1. anorpiment (arsenious sulfide), electron carriers: HSE06 + SOC Seebeck coefficient at 600 K (doping 1e+18 per cm³) -655 μV/K, Seebeck coefficient at 600 K (doping 1e+19 per cm³) -456 μV/K, Seebeck coefficient at 600 K (doping 1e+20 per cm³) -262 μV/K, Seebeck coefficient at 600 K (doping 1e+21 per cm³) -85 μV/K
2. Zr2Se2S (C2/m): r²SCAN+rVV10 bulk modulus 81 GPa
3. 1T-hafnium(IV) selenide (P-3m1), at 1.5 GPa: rev-vdW-DF2 (remark: without LO-TO splitting) top optical phonon 218 cm⁻¹
4. PtSi deposited on Si(111), with Li segregated at the interface: DFT (r2SCAN) interface energy 0.498 J/m²